SrAg2Ga2 (space group I4/mmm) was studied in r2SCAN, where its reflectivity at the bottom of the spectral dip equals 62 %.